Computed values

AlGaN2 (0001) contacted by Ta2Co by r2SCAN with HSE06 band edges (remark: this method failed its lab check) → electron injection barrier 0.75 eV, hole injection barrier 3.44 eV
rhombohedral Pt3Te4 (0001)/monoclinic HfO2 (10-1) Schottky contact by r2SCAN+rVV10 with HSE06 band edges (remark: this method failed a lab check: a barrier's change between two metals on one substrate) → electron injection barrier 3.20 eV, hole injection barrier 2.46 eV
a-HfTiO4/4H-SiC insulator-semiconductor interface by r2SCAN with hybrid band edges (remark: a learned potential made the glass; this method failed a lab check: barrier for electrons) → conduction band offset (HfTiO4 relative to 4H-SiC) -0.00300 eV
cubic TiN (100)/rhombohedral RbHoSe2 (0001) Schottky contact by r2SCAN+rVV10 with HSE06 band edges (remark: this method failed a lab check: a barrier's change between two metals on one substrate; 4f levels left out) → electron injection barrier 2.46 eV, hole injection barrier 0.102 eV